Calculated properties

Ni2O4Zn (space group I4_1/a); Meep, on r2SCAN with the gap of HSE06; wire grid polarizer contrast ratio at 248 nm: 30.2 dB; wire-grid transmittance T at λ = 248 nm: 45 %
Ga2MgZr2 (space group P4/mbm); Meep, on r2SCAN; wire grid polarizer contrast ratio at 248 nm: 33.1 dB; wire-grid transmittance T at λ = 248 nm: 45 %
O12SbSm6 (space group R-3); Meep, on r2SCAN with the gap of HSE06; wire grid polarizer contrast ratio at 248 nm: 0.3 dB; wire-grid transmittance T at λ = 248 nm: 99 %